{"compound": "AgLiMgO₂ (silver lithium magnesium oxide)", "space_group": "C2/m", "method": "PBEsol", "unit cell volume [Å³]": 218.7, "number of atoms in the cell": 20, "volume per atom [Å³]": 10.93}
{"compound": "Ba₃ZnO₄ (barium zinc oxide)", "space_group": "P4/mmm", "method": "r2SCAN", "unit cell volume [Å³]": 606.4, "number of formula units Z": 4}
{"compound": "Al₇As₂Sb₅", "space_group": "R3m", "method": "LDA", "unit cell volume (hexagonal axes, Z = 3) [Å³]": 1118}
{"compound": "B1 SrS", "method": "r2SCAN", "unit cell volume (Z = 4) [Å³]": 220.7}
{"compound": "PbSe (lead selenide)", "space_group": "P3m1", "method": "rVV10", "unit cell volume [Å³]": 63.83, "number of atoms in the cell": 2, "volume per atom [Å³]": 31.91}
{"compound": "Ba₄BiAsO₈", "space_group": "Cmmm", "method": "HISS+SOC", "unit cell volume (Z = 2) [Å³]": 459.7}
{"compound": "W6PtAl", "space_group": "Pm-3", "method": "optPBE-vdW", "unit cell volume (8 atoms) [Å³]": 127.5, "volume per atom [Å³]": 15.93}
{"compound": "Zr₂Ta₃ intermetallic", "space_group": "R3̄m", "method": "PBEsol", "unit cell volume (hexagonal axes) [Å³]": 286.8, "number of atoms in the cell": 15}